| crystal | space group | theory | result |
|---|---|---|---|
| MgPtBi | F-43m | r²SCAN | cell volume 270.1 Å³; number of atoms in the cell 12 |
| BaPt5 | P6/mmm | GGA-PBEsol | cell volume V 113.4 Å³; number of atoms in the cell 6 |